With r2SCAN+rVV10+SOC, we obtain for BaAgCuAs2 (#129) a volume of the conventional unit cell of 210.9 Å³, a number of formula units Z of 2 and a volume per atom of 21.09 Å³.
With DFT (PBEsol), we obtain for Ca3CdO4 (#123) a volume of the conventional unit cell of 106.8 Å³ and a number of formula units Z of 1.
With DFT (r2SCAN), we obtain for BaSn3Te4 (#221) a volume of the conventional unit cell (Z = 1) of 285.5 Å³.
With DFT (r2SCAN), we obtain for Cd5Zn3Se4S4 (#81) a volume of the conventional unit cell of 394.9 Å³, a number of formula units Z of 1 and a volume per atom of 24.68 Å³.
With DFT (r2SCAN), we obtain for wurtzite GaP (P63mc) a volume of the conventional unit cell of 81.04 Å³ and a number of atoms in the cell of 4.
Calculations on calcite-type GaBO3 (R-3c) with DFT (PBE) yield a volume of the conventional unit cell (hexagonal axes, Z = 6) of 267.3 Å³ and a volume per atom of 8.910 Å³.
Calculations on Pt3Pd5Si8 (Cm) with PET-OMat-S (machine-learned potential) yield a volume of the conventional unit cell of 485.8 Å³ and a number of atoms in the cell of 32.
With PW91, we obtain for In3GaAs3Bi (#38) a volume of the conventional unit cell (16 atoms) of 486.0 Å³.
Calculations on α-Ti (P63/mmc) with GFN1-xTB (tight binding) yield a volume of the conventional unit cell (2 atoms) of 36.59 Å³.
Calculations on marcasite rhodium pernitride with DFT (r2SCAN) yield a volume of the conventional unit cell of 55.19 Å³, a number of formula units Z of 2 and a volume per atom of 9.198 Å³.
With DFT (r2SCAN), we obtain for Ce6IrO12 (#148) a volume of the conventional unit cell (hexagonal axes) of 835.9 Å³ and a number of atoms in the cell of 57.
Calculations on BaSrScAlPo5 (#36) with r2SCAN+rVV10 yield a volume of the conventional unit cell of 1278 Å³ and a number of atoms in the cell of 36.
With DFT (PBEsol), we obtain for CuAu-ordered InGaP2 (#115) a volume of the conventional unit cell of 91.52 Å³, a number of formula units Z of 1 and a volume per atom of 22.88 Å³.
Calculations on ZnGaAlGeP4 (I-4) with r2SCAN+rVV10 yield a volume of the conventional unit cell (Z = 2) of 319.7 Å³ and a volume per atom of 19.98 Å³.
Calculations on RbLiZnS2 (#119) with hybrid DFT (HSE06) yield a volume of the conventional unit cell of 219.7 Å³ and a number of formula units Z of 2.
Calculations on Pu2Pt (#62) with DFT (PBEsol) yield a volume of the conventional unit cell of 276.5 Å³ and a number of atoms in the cell of 12.